At the DFT (r2SCAN) level, RuCuAc$_2$O$_6$ in I4/m shows an energy above the convex hull of 0.0 meV atom⁻¹, a cohesive energy per atom of 5.82 eV/atom, a DOS at E$_F$ of 0.18 per eV per atom, a band value of the electronic specific heat coefficient of 4.2 mJ/(mol K²), a crystallographic density D$_x$ of 9.18 g/cm³ and a ΔE$_f$ with SOC of -2.386 eV/atom. According to DFT (r2SCAN), PtRh$_2$Ru in R$\bar{3}$m has an energy above the convex hull of 16 meV atom⁻¹, a cohesive energy per atom of 5.74 eV/atom, a DOS at E$_F$ of 0.93 per eV per atom, a band value of the electronic specific heat coefficient of 8.76 mJ/(mol K²), a crystallographic density D$_x$ of 14.81 g/cm³ and a ΔE$_f$ with SOC of -0.021 eV/atom. At the DFT (r2SCAN) level, HgAu$_4$P$_{10}$ in R3m shows an energy above the convex hull of 72 meV atom⁻¹, a cohesive energy per atom of 3.25 eV/atom, a DOS at E$_F$ of 0.44 per eV per atom, a band value of the electronic specific heat coefficient of 15.6 mJ/(mol K²), a crystallographic density D$_x$ of 7.41 g/cm³ and a ΔE$_f$ with SOC of -0.070 eV/atom. According to DFT (r2SCAN), Ga$_3$Co$_8$Fe$_4$Si in R$\bar{3}$m has an energy above the convex hull of 0.0 meV atom⁻¹, a cohesive energy per atom of 4.66 eV/atom, a DOS at E$_F$ of 0.23 per eV per atom, a band value of the electronic specific heat coefficient of 8.6 mJ/(mol K²) and a crystallographic density D$_x$ of 8.58 g/cm³.